crystal  symmetry  functional  remark  result
amorphous Zr-Zn-O (cation ratio Zr:Zn = 63:37)  -  r²SCAN+rVV10  a learned potential made the glass  material density 5.586 g/cm³; modulus of elasticity 132.473 GPa; average coordination number of the cations 5.750; mean bond length ⟨d⟩ 2.093 angstrom; ΔEf -3.063 eV atom⁻¹
hexagonal W2OsN (tungsten osmium nitride)  P6_3/mmc  r2SCAN  -  D_calc 18.98 g/cm³; formation energy with respect to competing phases 84 meV per atom; atomisation energy per atom 7.42 eV atom⁻¹; Fermi-level density of states 0.25 per eV per atom
trigonal Be7H12F2  P3_2  r2SCAN  -  D_calc 1.08 g/cm³; formation energy with respect to competing phases 38 meV per atom; atomisation energy per atom 3.22 eV atom⁻¹
monoclinic magnesium amidoborane monoammoniate  P2_1/c  r²SCAN+rVV10  -  D_calc 1.13 g/cm³
orthorhombic CFC-13  Cmc2_1  r²SCAN+D4  -  D_calc 2.18 g/cm³; formation energy with respect to competing phases 18 meV per atom
tetragonal CaPd2GeSi  P4/nmm  r2SCAN  -  D_calc 6.474 g/cm³; mean NN distance 2.589 angstrom; lattice parameter along the a axis 4.285 angstrom; unit-cell parameter c 9.883 angstrom; mean first-shell distance at the Pd site 2.486 angstrom
rhombohedral Ag2TiCl6 (silver titanium chloride)  R-3  r²SCAN+D3(BJ)  -  D_calc 3.909 g/cm³; mean NN distance 2.396 angstrom; lattice parameter along the a axis 6.447 angstrom; unit-cell parameter c 16.87 angstrom; ⟨d⟩ from the Ti site to its 6 NNs 2.349 angstrom
trigonal CaAg4MgS4 (calcium silver magnesium sulfide)  P-3m1  r2SCAN  -  D_calc 5.24 g/cm³; formation energy with respect to competing phases 66 meV per atom; atomisation energy per atom 3.55 eV atom⁻¹
tetragonal VW4Si3 (vanadium tungsten silicide)  I4/mcm  r2SCAN  -  D_calc 13.00 g/cm³; formation energy with respect to competing phases -14 meV per atom; atomisation energy per atom 6.62 eV atom⁻¹; Fermi-level density of states 0.45 per eV per atom
triclinic Bi14MoO24 (bismuth molybdenum oxide)  P1  r2SCAN  -  D_calc 8.50 g/cm³
wolframite InTaO4  P2/c  r2SCAN  -  D_calc 8.22 g/cm³; formation energy with respect to competing phases -59 meV per atom; atomisation energy per atom 6.22 eV atom⁻¹
rhombohedral Pd3CuSn2Sb6 (palladium copper tin antimonide)  R-3  r2SCAN  -  D_calc 8.088 g/cm³; mean NN distance 2.689 angstrom; lattice parameter along the a axis 9.242 angstrom; unit-cell parameter c 11.25 angstrom; ⟨d⟩ from the Cu site to its 6 NNs 2.685 angstrom
monoclinic intermetallic V4Ru3Pt2  C2/m  r2SCAN  -  D_calc 12 g/cm³
rhombohedral Ba5Sb2Te4  R-3m  optB86b-vdW  -  D_calc 5.31 g/cm³; formation energy with respect to competing phases 30 meV per atom; Fermi-level density of states 0.08 per eV per atom
ZrPt5Al  C2/m  PBEsol  -  D_calc 16.82 g/cm³; formation energy with respect to competing phases 31 meV per atom; Fermi-level density of states 0.27 per eV per atom
monoclinic NaSm(SeO3)(SeO4)  P2_1/c  r2SCAN  -  D_calc 4.85 g/cm³
rhombohedral Mg2Hg2S3Se  R3m  HSE06  -  D_calc 5.163 g/cm³; mean NN distance 2.508 angstrom; lattice parameter along the a axis 4.149 angstrom; unit-cell parameter c 40.44 angstrom; ⟨d⟩ from the Hg site to its 4 NNs 2.585 angstrom
Tl4SeI2  Cmce  r²SCAN+rVV10  -  D_calc 7.15 g/cm³; formation energy with respect to competing phases 133 meV per atom; atomisation energy per atom 2.62 eV atom⁻¹
monoclinic Sc3MoN4 (scandium molybdenum nitride)  C2  r2SCAN  -  D_calc 5.44 g/cm³; formation energy with respect to competing phases 13 meV per atom; atomisation energy per atom 6.37 eV atom⁻¹
monoclinic TlY5Te5 (thallium yttrium telluride)  Cm  r2SCAN  -  D_calc 6.04 g/cm³; formation energy with respect to competing phases 20 meV per atom; atomisation energy per atom 4.54 eV atom⁻¹; Fermi-level density of states 0.23 per eV per atom
cubic intermetallic Pd4MgAl3  Im-3m  r2SCAN  -  D_calc 7.607 g/cm³; mean NN distance 2.660 angstrom; lattice parameter along the a axis 6.143 angstrom; mean interatomic distance between aluminum and its 8 nearest neighbouring atoms 2.660 angstrom; mean interatomic distance between magnesium and its 8 nearest neighbouring atoms 2.660 angstrom
amorphous La49Si23Zr16Sc12 oxide  -  r²SCAN+rVV10  a learned potential made the glass  material density 5.19 g/cm³
Bi2ZrO5  Fdd2  r²SCAN+rVV10  -  D_calc 7.78 g/cm³; formation energy with respect to competing phases 65 meV per atom; atomisation energy per atom 5.37 eV atom⁻¹
orthorhombic W12O32N  Amm2  r2SCAN  -  D_calc 7.44 g/cm³; formation energy with respect to competing phases 44 meV per atom; atomisation energy per atom 6.46 eV atom⁻¹; Fermi-level density of states 0.18 per eV per atom